According to PET-OMAD-S (machine-learned potential), AuGaO2 (space group P63/mmc) has an entropy at 298.15 K of 93.44 J/(mol K).
At the PET-OMAD-S (machine-learned potential) level, Hf2TiC2N (space group P-3m1) shows an entropy at 298.15 K of 107.16 J/(mol K).
According to DFT (PBEsol), α-LiAlO2 (space group R-3m) has an entropy at 298.15 K of 46.20 J/(mol K). Experimentally, LiAlO2 (phase not stated) has a standard entropy of 53.31 J/(mol K) (298 K).
According to PET-OMAD-S (machine-learned potential), CaCd2Sb2 (space group P-3m1) has an entropy at 298.15 K of 226.70 J/(mol K).